Simulation summary

SG4 predicts that SnPtTe₄ (space group Imma, No. 74) has a heat of formation of -0.22 eV per atom.